Computed values

r²SCAN gives MnPo₂ (Pa-3) a magnetization μ_0M (r2SCAN) of 0.00 T.